Computed values

* Rb2Sc2P2S (I4/mmm): DFT-r2SCAN unit cell volume 391.9 Å³, number of formula units Z 2, volume per atom 27.99 Å³
* Al$_4$PAs$_3$ (Amm2): DFT-PBE volume of the conventional unit cell 364.9 Å³, number of atoms in the cell 16
* Co (Fm$\bar{3}$m): SevenNet-l3i5 (machine-learned potential) unit-cell volume (4 atoms) 43.76 Å³
* ZrFeN$_2$Cl (F222): DFT-PBEsol unit cell volume (20 atoms) 293.8 Å³, volume per atom 14.69 Å³
* ZnHfBi (P4/nmm): r2SCAN+D3(BJ) unit-cell volume (6 atoms) 131.0 Å³
* Au$_4$ZrSc$_3$ (R$\bar{3}$m): DFT-r2SCAN unit cell volume (hexagonal axes, 24 atoms) 469.0 Å³
* In$_3$Te$_4$ (R$\bar{3}$m): r2SCAN+D3(BJ) volume of the unit cell (hexagonal axes) 651.4 Å³, number of formula units Z 3
* PbPt$_2$Ti$_2$Si (P$\bar{4}$m2): DFT-HSE06 volume of the conventional unit cell 110.9 Å³, number of formula units Z 1
* Tm$_6$C$_2$O$_5$ (R$\bar{3}$m): DFT-r2SCAN unit cell volume (hexagonal axes) 539.0 Å³, number of atoms in the cell 39
* Hf$_7$CaS$_{12}$ (Cmcm): DFT-r2SCAN conventional cell volume 1705 Å³, number of formula units Z 4, volume per atom 21.31 Å³
* HgZnGeTe$_4$ (C2): DFT-r2SCAN unit cell volume (14 atoms) 449.2 Å³
* Al$_2$In$_2$Sc$_3$N$_7$ (R3m): PET-OMAD-S (machine-learned potential) unit cell volume (hexagonal axes, 42 atoms) 450.5 Å³